When Mg3Co2Y (P6/mmm, no. 191) is calculated with r2SCAN, the net magnetic moment is 0.53 μB per atom.
We ran r2SCAN on AgCuCaSi2 (I-4m2, no. 119) and found that its plasma frequency is 5.62 eV, its rms Fermi velocity is 9.13 ×10⁵ m/s, its resistivity times mean free path is 14.4 ×10⁻¹⁶ Ω m², its lowest plasma frequency is 5.30 eV, its highest plasma frequency is 6.21 eV and its resistivity times mean free path along best axis is 11.8 ×10⁻¹⁶ Ω m².
When TcReS4 (P-1, no. 2) is calculated with r²SCAN+rVV10, the formation energy is -0.71 eV per atom.
We ran r2SCAN on Pt2PdSr6 (P-31m, no. 162) (remark: metallic, and in good metals electrons carry most of the heat) and found that its bulk over shear modulus is 2.24, its longitudinal sound speed is 3.03 km/s, its transverse sound speed is 1.60 km/s, its mean sound speed is 1.79 km/s, its Debye temperature is 159 K and its minimum lattice thermal conductivity is 0.31 W/(m K).
When C7H6Cl2OS (P212121) is calculated with r²SCAN+rVV10, the calculated band gap is 3.59 eV.
We ran r2SCAN on HfFeGe (P-62m) and found that its bulk modulus is 146 GPa.
We ran HSE06 with spin–orbit coupling on mobile holes (h⁺) in Ta3LaO9 (C2/m, no. 12) and found that its Seebeck coefficient at 300 K (doping 1e+18 per cm³) is 704 μV/K, its Seebeck coefficient at 300 K (doping 1e+19 per cm³) is 506 μV/K, its Seebeck coefficient at 300 K (doping 1e+20 per cm³) is 309 μV/K and its Seebeck coefficient at 300 K (doping 1e+21 per cm³) is 117 μV/K.
We ran r²SCAN+D3(BJ) on ZnN6 (P2_1/c, no. 14) and found that its lowest optical phonon at the zone centre (negative if imaginary) is 33.02 cm⁻¹.